Simulation summary

K2GeTe4 [P21/c]; DFT-r2SCAN; density: 4.08 g/cm³; energy above competing phases: -7 meV/atom; cohesive energy: 2.77 eV/atom [expt.: K2GeTe4 (monoclinic): density = 4.19 g/cm³ (X-ray density from lattice parameters)]
AlTi3N5 [Pbam, no. 55]; DFT-r2SCAN; density: 4.66 g/cm³; energy above competing phases: 169 meV/atom; cohesive energy: 6.14 eV/atom; states at Fermi level: 0.03 per eV per atom
In5Te [P-3m1, no. 164]; r2SCAN+rVV10; density: 6.86 g/cm³; cohesive energy: 2.72 eV/atom; states at Fermi level: 0.42 per eV per atom
ZrTiCr2SnGe [Pmc2_1, no. 26]; DFT-r2SCAN; density: 6.70 g/cm³; energy above competing phases: 173 meV/atom; cohesive energy: 4.38 eV/atom; states at Fermi level: 0.58 per eV per atom
a-Zr0.66Sc0.22Al0.06Nb0.06Ox; r2SCAN+rVV10 (remark: a learned potential made the glass); density: 5.08 g/cm³
Sm3AlS6 [Cmc2_1, no. 36]; DFT-r2SCAN; density: 4.63 g/cm³; energy above competing phases: -4 meV/atom
ErVGe [P4/nmm, no. 129]; DFT-r2SCAN; density: 8.54 g/cm³; energy above competing phases: 48 meV/atom; states at Fermi level: 0.42 per eV per atom
Hf7SiO16 [F-43m, no. 216]; DFT-r2SCAN; density: 9.85 g/cm³; cohesive energy: 7.57 eV/atom
Fe5Si3 [P6_3/mcm, no. 193]; DFT-r2SCAN; density: 6.61 g/cm³; energy above competing phases: 6 meV/atom; cohesive energy: 4.91 eV/atom; states at Fermi level: 0.55 per eV per atom [expt.: density = 6.474 g/cm³ (X-ray)]
Rb3KSr2Pb2 [Pm]; DFT-r2SCAN; density: 3.401 g/cm³; mean distance to the nearest neighbour: 3.515 Å; lattice constant a: 7.417 Å; lattice constant b: 8.010 Å; lattice constant c: 7.476 Å; β of the conventional cell: 103.3 °
Tl2La4Ag4Te9 [C2/m, no. 12]; DFT-r2SCAN; density: 6.65 g/cm³; energy above competing phases: 0 meV/atom; cohesive energy: 3.83 eV/atom
CoRu3Pd4Si4 [I-42m]; DFT-r2SCAN; density: 8.819 g/cm³; mean distance to the nearest neighbour: 2.361 Å; lattice constant a: 5.234 Å; lattice constant c: 12.38 Å; mean distance from Co to its 8 nearest neighbours: 2.497 Å; mean distance from Ru to its 8 nearest neighbours: 2.509 Å
Ni2FeF6 [Pbcn]; r2SCAN+U; density: 4.67 g/cm³; energy above competing phases: 15 meV/atom
a-Zr0.58Ta0.3Nb0.12Ox; r2SCAN+rVV10 (remark: a learned potential made the glass); density: 6.21 g/cm³